Calculated properties

Q: What does r2SCAN with HSE06 band edges give for substitutional carbon on the phosphorus site (CP) in ZnInPS [R3m] (at the chemical potential limit most favorable to the defect)?
A: The formation energy in the 0 charge state with the Fermi level at the valence band maximum is 2.79 eV and the formation energy in the -1 charge state with the Fermi level at the valence band maximum is 2.84 eV.

Q: What does the bands' velocities (r2SCAN, with PBEsol's spin-orbit correction) give for Ca2LuCu2Si2S [R-3m] (spin-orbit: if heavy)?
A: The r²SCAN intraband plasma frequency with spin-orbit coupling correction, if any is 3.35 eV.

Task: estimate the r2SCAN result for CaTiRh [P4/nmm].
Answer: EFG tensor eigenvalue V_zz for Ca -0.71 ×10²¹ V/m², quadrupole asymmetry parameter for calcium 0.00, absolute value of eQV_zz/h at the calcium nucleus 0.703 MHz, highest Ca NQR frequency 0.151 MHz, EFG tensor eigenvalue V_zz for Ti 2.74 ×10²¹ V/m² and quadrupole asymmetry parameter for titanium 0.00

Q: What does r2SCAN give for SrAlF5 (strontium pentafluoroaluminate) [C2/c]?
A: The electron effective mass in a direction tilted 4 degrees from the c axis is 0.55 m0, the electron effective mass along b is 0.57 m0 and the electron effective mass m* along a direction tilted 4° from the reciprocal axis a* is 0.58 m0.

Task: estimate the optB88-vdW result for substitutional bromine on the tellurium site (BrTe) in Pd2Te3 [R-3c] (1 of 18 replaced) (remark: doubtful: it includes the strain energy of another functional's geometry).
Answer: energy of substitution -0.38 eV

Task: estimate the r2SCAN+rVV10 result for SrLa2P [R3m].
Answer: imaginary part of the dielectric constant due to interband transitions at 0.5 eV 32, imaginary part of the dielectric constant due to interband transitions at 0.75 eV 41, imaginary part of the dielectric constant due to interband transitions at 1 eV 24, imaginary part of the dielectric constant due to interband transitions at 1.25 eV 19, imaginary part of the dielectric constant due to interband transitions at 1.5 eV 13 and imaginary part of the dielectric constant due to interband transitions at 2 eV 7.7

Task: estimate the r2SCAN + spin-orbit coupling result for YPt2B [P6222] (remark: The undoped crystal's own electrons and holes change the coefficient by 10 μV/K or more up to 10²¹ per cm³ at 300 K, up to 10²¹ at 600 K and up to 10²¹ at 900 K, and the second set's often at heavier doping and lower temperature too. Those values, of which some even have their sign reversed, hang on the overlap, and on giving electrons and holes the same relaxation time. r2SCAN can close a real gap. HSE06 gives these bands no gap).
Answer: undoped thermopower at 300 K with ∇T along a -5 uV/K, undoped thermopower at 600 K with ∇T along a -19 uV/K, undoped thermopower at 900 K with ∇T along a -37 uV/K, Seebeck coefficient S_c of the undoped material at 300 K -12 uV/K, Seebeck coefficient S_c of the undoped material at 600 K -18 uV/K and Seebeck coefficient S_c of the undoped material at 900 K -22 uV/K

Task: estimate the r2SCAN result for Nb4Mn2Ge [Cmmm].
Answer: mass density 8.19 g/cc, energy relative to competing phases 17 meV/atom, E_coh 5.37 eV per atom and electronic DOS g(E_F) 0.66 per eV per atom

Q: What does r2SCAN+U give for CsPu3F10 [C2/m]?
A: The nearest-neighbour bond length d(Pu–F) is 2.30 Å and the nearest-neighbour bond length d(Cs–F) is 2.95 Å.

Task: estimate the BEEF-vdW result for NbAu2 [I4/mmm].
Answer: DOS near E_F (about ±0.2 eV) 0.801 states/eV per atom and Fermi-surface average of v_F 3.295 10⁵ m/s

Task: estimate the r2SCAN result for Ca2Au2In3 [C2/m].
Answer: second-order elastic constant C46 -1.9 GPa

Task: estimate the PBEsol result for BaAu4Bi4 [I4/m] (keeping the CaAu4Bi4 lattice).
Answer: mean distance d_avg of the 8 nearest atoms from the Ba site 3.213 Å

Task: estimate the HSE06 result for substitutional lithium on the calcium site (LiCa) in Ca2(Se2O5)(SeO3) [P-1] (site multiplicity 2, Wyckoff letter i, coordinates 0.21, 0.34, 0.04).
Answer: ε(+1/−1) − E_v 0.99 eV and E_c − ε(+1/−1) 3.94 eV

Q: What does r2SCAN give for Mg5Zr [P-1]?
A: The volume is 22.3 A^3/atom.

Q: What does r2SCAN give for Ni2B (dinickel boride) [P63/mmc]?
A: The mass density is 7.813 g/cc, the average nearest-neighbor distance is 1.999 Å, the lattice parameter a is 2.574 Å, the unit-cell edge length c is 9.496 Å and the mean distance d_avg of the 3 nearest atoms from the Ni site is 1.999 Å.
As measured, Ni2B (CuAl2 type, I4/mcm) has a density of 7.9 g/cm³.

Task: estimate the r2SCAN+rVV10 and r2SCAN result for RbLuS2 [R-3m].
Answer: electron polaron coupling constant α 1.82, binding energy of the electron polaron 65 meV, electron polaron effective mass 0.73 m0, hole Fröhlich coupling constant 2.17, polaron binding energy for holes 77 meV and hole effective mass including the polaron correction 1.2 m0

Task: estimate the r2SCAN result for TiCrMn [Amm2].
Answer: max. atomic-sphere spin moment m_s 2.54 Bohr magnetons

Task: estimate the r2SCAN result for BaPbF4 [P4/mmm].
Answer: volume 18.5 A^3/atom

Q: What does r2SCAN give for Ta4Nb2Mo [P-1]?
A: The free-carrier plasma energy without interband screening is 6.55 eV, the minimum unscreened plasma energy over polarizations is 6.34 eV, the lowest plasmon frequency is 22.15 eV, the Q_LSP (−ε′/ε″) at 633 nm is 0.13, the solar absorptance α_s (opaque) is 32 % and the VLT (10 nm film) is 25 %.

Task: estimate the PBEsol result for a neutral vacant zinc site (VZn) (13-fold site) in Au2CuZn4 [R-3m] (28-atom simulation cell).
Answer: DOS near E_F (about ±0.4 eV) 0.269 states/eV per atom

Q: What does HSE06 give for the complex formed by substitutional sulfur on the oxygen site and a vacant zinc site (SO–VZn) in ZnO (zinc monoxide) (remark: S_O–v_Zn(+4) can rearrange into a lower defect; S_O–v_Zn(+4) may not be converged; S_O–v_Zn can rearrange into a lower defect)?
A: The ε(+4/+1) − E_v is 0.97 eV and the E_c − ε(+4/+1) is 1.56 eV.

Task: estimate the r2SCAN+rVV10 result for Na4PmTm3Te8 [R-3m].
Answer: electron effective mass in the ab plane 0.42 m0 and electron effective mass along c 0.70 m0

Task: estimate the r2SCAN result for Ni8CuB2 [C2/m].
Answer: average partial charge on nickel by Bader partitioning 0.06 e, average partial charge on copper by Bader partitioning -0.01 e and average partial charge on boron by Bader partitioning -0.23 e

Q: What does r2SCAN give for VFe5Al4 [P4/mmm]?
A: The L* is 78, the CIELAB a* (+ red, − green) is 1, the CIE 1976 b* coordinate is 0.00 and the C* is 1.